GaSb (uniaxial strain ∥ [001]: +1%) was studied in r2SCAN+rVV10, where its energy relative to the unstrained cell equals 0.524 meV/atom and its uniaxial stress, positive in tension equals 0.624 GPa.
Li2SiS3 (Cmc21) was studied in r2SCAN meta-GGA, where its hydrostatic piezoelectric coefficient equals 0.9 pC/N, its least principal strain coefficient in a field along the polar axis equals -4.5 pC/N, its largest piezoelectric shear coefficient equals 8.9 pC/N and its largest coupling of a shear thickness vibration equals 2.6 %.
Within r2SCAN meta-GGA, PdK2Br4 (P4/mmm) (uniaxial strain ∥ [001]: +2%) is found to have a mean transverse strain of -0.369 %.
Ga4V2Sc3 (P63/mcm) was studied in DFT (PBE), where its density equals 5.41 g/cm³, its cohesive energy equals 4.12 eV/atom and its states at Fermi level equals 0.54 per eV per atom.